Si6CSn2Ge3 (space group C2) / HISS / calculated E_g 0.70 eV
Zr5Ge2Sb (space group Fmmm), neutral Sb-on-Ge antisite, 32-atom cell / r²SCAN / average DOS within approximately ±0.4 eV of the Fermi level 0.778 states/eV per atom
Nd₅Te₆ (space group C2/m) / r²SCAN / formation enthalpy -1.74 eV per atom
Ni₄Ta (space group R3̄m) / r2SCAN+rVV10 / formation enthalpy 0.19 eV per atom
lanthanum tetraphosphate (space group C222₁) / r²SCAN / electron DOS effective mass 24 m0 / effective conduction band density of states (300 K) 3e+21 cm^-3 / energy separation between the two lowest conduction bands 0.00 eV / effective hole mass 5.3 m0 / density of states effective mass of holes 8.0 m0 / hole effective density of states (Nv) at 300 K 5.7e+20 cm^-3
WSnK₂O₆ (space group Fm3̄m) / GGA-PBEsol / lowest zone-centre optic mode frequency (negative when imaginary) 127.8 cm⁻¹ / ⟨ε_∞⟩ 4.798 / average lattice thermal conductivity at 300 K 12.46 W m-1 K-1 / orientation-averaged phonon thermal conductivity at 300 K for isotopically pure material 12.65 W m-1 K-1 / long-wavelength refractive index n_∞ averaged over polarisation directions 2.190 / signed birefringence (n_ε − n_ω) 0.000
VKOF₃ (space group C2/m) / r2SCAN+U shifted to the HSE06 gap / direct optical absorption onset E_onset at 1 μm⁻¹ 4.37 eV / calculated absorption threshold measured from the band-gap energy 0.01 eV / direct optical absorption onset E_onset at 10 μm⁻¹ 6.89 eV / direct absorption coefficient at 589 nm 0.00 per μm / ideal solar conversion efficiency of a 0.5 micron thick PV cell without phonon-assisted absorption 0.0 %
HfN (100)/Ag₂SiO₃ (001) / r2SCAN+rVV10 (remark: this method failed a lab check: work of separation) / work per unit area to separate the interface into two free surfaces 2.64 J/m²
Ga₂Y₄Te (space group I4̄2d) / r²SCAN / worst-axis ρ_0λ 205 ×10⁻¹⁶ Ω m²
cubic GeTe (100)/AlGaAs₂ (100) [zincblende (110)] / r2SCAN+rVV10 / work per unit area to separate the interface into two free surfaces 0.72 J/m² / smallest cross-interface atomic separation 2.53 Å / interfacial dipole shift -0.88 eV
TiInTl₃GeO₁₀ (space group Pmn2₁) / HSE06 / calculated E_g 2.07 eV
Ga₂AuAgTe₄ (space group I4̄) / r2SCAN + SOC / spin splitting ΔE_VB 5 meV / valence-band linear Rashba/Dresselhaus spin-splitting coefficient 0.42 eV Å / conduction band spin-splitting energy 8 meV / SOC-induced spin-splitting parameter α (conduction band) 1.0 eV Å